DFT results

Compound, Space group, Case, Theory, Remark, Result
Sr₂AgIn₆, P-3m1, -, r2SCAN meta-GGA, -, DOS at E_F 0.44 per eV per atom
YMg₄Ag, Pmma, -, r2SCAN meta-GGA, -, CIELAB lightness L* 88; a* 0.00; CIELAB b* 3; C*_ab 3
CuAuS₄, P2/c, -, r2SCAN meta-GGA, -, formation energy relative to the convex hull 37 meV per atom; cohesive energy per atom 3.29 eV/atom; crystallographic density D_x 5.65 g/cm³; formation enthalpy with spin-orbit coupling -0.108 eV/atom
ordered MgS₀.₂Te₀.₈, R3m, -, PET-MAD-S 1.6 (machine-learned potential), without LO-TO splitting, ω_max(Γ) 368 1/cm
Cs3SbTe4, I-43m, -, r²SCAN+rVV10, -, avg. Bader vol. (Cs) 40.8 Å³; avg. Bader vol. (Sb) 28.6 Å³; avg. Bader vol. (Te) 55.2 Å³
ordered Ge₀.₁₂₅Si₀.₈₇₅C, P-4m2, -, DFT (PBEsol), -, harmonic mean of the directional hole effective masses 0.505 m₀; G_H 181.5 GPa; polycrystalline Young's modulus (Hill) 425.8 GPa; second-order elastic constant C11 494.7 GPa; second-order elastic constant C12 22.95 GPa
anti-Ruddlesden–Popper Ca4As2O, I4/mmm, -, r2SCAN meta-GGA, -, CBM effective mass 0.30 m₀
NiRhPdGa, F-43m, "+2% biaxial strain in the (001) plane, other dimensions held", DFT-LDA, -, calculated bandgap 0.00 eV
Zr₃PdZn₂, P4/mmm, -, r2SCAN meta-GGA, -, DOS at E_F 0.64 per eV per atom
amorphous In65Sn25Ge10 oxide, -, -, r²SCAN with HSE06's shift, a learned potential made the glass, index of refraction (n) for 633 nm light 2.088
BaZn₂(AsO₄)₂, P2₁/c, "As-site Mo (Mo_As), site 4e at 0.45 0.7 0.07", r²SCAN with HSE06 band edges, -, unpaired-spin count for q = +1 0.00; unpaired-spin count for q = 0 1
FePtB₂, Amm2, -, AM05, -, net magnetization 0.28 Bohr magnetons per atom